* Li4Ba3Sn8 [C2/m], holes: r²SCAN + SOC (remark: The undoped crystal's own electrons and holes change the coefficient by 10 μV/K or more up to 10²⁰ per cm³ at 300 K, up to 10²¹ at 600 K and up to 10²¹ at 900 K, and the second set's often at heavier doping and lower temperature too. Those values, of which some even have their sign reversed, hang on the overlap, and on giving electrons and holes the same relaxation time. r2SCAN can close a real gap. HSE06 gives these bands no gap) Seebeck coefficient at 600 K (doping 1e+18 per cm³) -45 μV/K, Seebeck coefficient at 600 K (doping 1e+19 per cm³) -45 μV/K, Seebeck coefficient at 600 K (doping 1e+20 per cm³) -42 μV/K, Seebeck coefficient at 600 K (doping 1e+21 per cm³) 38 μV/K
* orthorhombic Cs2Te [No. 62], free carriers (electrons): r²SCAN + SOC Seebeck coefficient at 600 K (doping 1e+18 per cm³) -439 μV/K, Seebeck coefficient at 600 K (doping 1e+19 per cm³) -246 μV/K, Seebeck coefficient at 600 K (doping 1e+20 per cm³) -100 μV/K
* melilite-type Sr2MgGe2O7, holes: r²SCAN + SOC (remark: The holes are so heavy that they may hop rather than move in bands, which the calculation assumes) Seebeck coefficient at 600 K (doping 1e+18 per cm³) 876 μV/K, Seebeck coefficient at 600 K (doping 1e+19 per cm³) 678 μV/K, Seebeck coefficient at 600 K (doping 1e+20 per cm³) 480 μV/K, Seebeck coefficient at 600 K (doping 1e+21 per cm³) 280 μV/K
* triclinic Tl3SbS4 [No. 2], holes: HSE06 + SOC Seebeck coefficient at 600 K (doping 1e+18 per cm³) 651 μV/K, Seebeck coefficient at 600 K (doping 1e+19 per cm³) 453 μV/K, Seebeck coefficient at 600 K (doping 1e+20 per cm³) 257 μV/K, Seebeck coefficient at 600 K (doping 1e+21 per cm³) 82 μV/K
* cubic Ga4As3N [No. 215], holes: HSE06 + SOC Seebeck coefficient at 600 K (doping 1e+18 per cm³) -9 μV/K, Seebeck coefficient at 600 K (doping 1e+19 per cm³) 18 μV/K, Seebeck coefficient at 600 K (doping 1e+20 per cm³) 152 μV/K, Seebeck coefficient at 600 K (doping 1e+21 per cm³) 115 μV/K
* monazite-type CaSeO4, free carriers (electrons): r²SCAN + SOC Seebeck coefficient at 600 K (doping 1e+18 per cm³) -509 μV/K, Seebeck coefficient at 600 K (doping 1e+19 per cm³) -313 μV/K, Seebeck coefficient at 600 K (doping 1e+20 per cm³) -136 μV/K
* tetragonal Ag2HgI4 [No. 82], free carriers (electrons): r²SCAN + SOC Seebeck coefficient at 600 K (doping 1e+18 per cm³) -419 μV/K, Seebeck coefficient at 600 K (doping 1e+19 per cm³) -230 μV/K, Seebeck coefficient at 600 K (doping 1e+20 per cm³) -102 μV/K, Seebeck coefficient at 600 K (doping 1e+21 per cm³) -53 μV/K
* triclinic Y4Zr3O12 [No. 2], holes: HSE06 + SOC Seebeck coefficient at 600 K (doping 1e+18 per cm³) 806 μV/K, Seebeck coefficient at 600 K (doping 1e+19 per cm³) 608 μV/K, Seebeck coefficient at 600 K (doping 1e+20 per cm³) 410 μV/K, Seebeck coefficient at 600 K (doping 1e+21 per cm³) 214 μV/K